Simulation summary

Crystal; Symmetry; Theory; Remark; Result
orthorhombic palladium diselenide; Pbca, no. 61; r²SCAN+rVV10; -; conventional cell volume (12 atoms) 263.2 Å³
ZrP2; Pnma; r²SCAN+rVV10; -; conventional cell volume (12 atoms) 200.6 Å³
alpha-antimony tritelluride; -; PET-MAD (a learned potential that was trained on r²SCAN), at its own relaxed structure and not DFT's; -; conventional cell volume (hexagonal axes, Z = 3) 511.1 Å³
tetragonal zirconium(IV) silicate (ZrSiO4); I-4m2, no. 119; rigid-ion Morse (force field); doubtful: it relaxed to a cell whose proportions differ from the given one's by over 8%; "conventional cell volume 140.9 Å³; number of formula units Z 2"
trigonal CsPbInCl6; P312, no. 149; MACE-MPA-0 (machine-learned potential); -; conventional cell volume (9 atoms) 357.7 Å³
tetragonal Ge4SnSe5; I4/mmm, no. 139; DFT-PBEsol; -; "conventional cell volume 451.9 Å³; number of atoms in the cell 20"
tetragonal Sr2TiNbO6; I4/m, no. 87; SevenNet-0 (machine-learned potential); -; conventional cell volume (Z = 2) 258.1 Å³
triclinic Mg2Zn2Si3As6S; P1, no. 1; r²SCANh; -; "conventional cell volume 310.5 Å³; number of formula units Z 1"
rhombohedral MgSiSb2; R3m, no. 160; DFT-PBEsol; -; "conventional cell volume (hexagonal axes) 364.4 Å³; number of formula units Z 3"
tetragonal LaB5C; P4mm, no. 99; PET-MAD-S 1.6 (machine-learned potential); -; "conventional cell volume 69.23 Å³; number of formula units Z 1"
monoclinic MgCdZn2S4; Cm, no. 8; DFT (LDA); -; "conventional cell volume 335.4 Å³; number of atoms in the cell 16"
monoclinic LiAsSe2; P21/c, no. 14; r²SCAN+rVV10; -; conventional cell volume (Z = 4) 357.1 Å³
rhombohedral InBPSb; R3m, no. 160; PBE+D3(BJ); -; "conventional cell volume (hexagonal axes) 263.6 Å³; number of formula units Z 3"
monoclinic Cu2TiSe3; C2/m, no. 12; HSEsol; -; "conventional cell volume 451.7 Å³; number of formula units Z 4"
monoclinic Cd3HgSn4S4; Cm, no. 8; WC; doubtful: the cells may differ in a second way, such as a distortion that only some of them made, so their differences needn't come from the stated change; "conventional cell volume 580.3 Å³; number of formula units Z 2"
rhombohedral NaMg2NpO6; R3, no. 146; DFT-r2SCAN; -; conventional cell volume (hexagonal axes, Z = 3) 363.9 Å³